Task: estimate the GGA-PBEsol result for Ti$_7$Mo$_6$ (R$\bar{3}$m).
Answer: volume of the unit cell (hexagonal axes) 634.4 Å³ and number of atoms in the cell 39

Q: What does r2SCAN+rVV10 give for Nb$_2$Se$_5$ (Pmmn)?
A: The volume of the conventional unit cell is 445.6 Å³ and the number of atoms in the cell is 14.

Task: estimate the GGA-PBEsol result for PbAl$_2$HfO$_6$ (I$\bar{4}$2m).
Answer: cell volume (Z = 2) 205.2 Å³

Task: estimate the GGA-PBE result for VFeO$_3$ (R3).
Answer: conventional cell volume (hexagonal axes, 30 atoms) 304.7 Å³

Q: What does GGA-PBEsol give for PbCd3Se3S (Cm)?
A: The unit-cell volume is 444.6 Å³ and the number of formula units Z is 2.

Task: estimate the r2SCAN+rVV10 result for dithallium telluride (R$\bar{3}$m).
Answer: unit cell volume (hexagonal axes, Z = 3) 329.3 Å³

Task: estimate the PBE+U result for AuFeO3 (Cm).
Answer: volume of the conventional unit cell (40 atoms) 540.4 Å³

Task: estimate the SevenNet-l3i5 (machine-learned potential) result for Cs$_2$YScO$_4$ (P$\bar{3}$m1).
Answer: volume of the unit cell 141.6 Å³ and number of formula units Z 1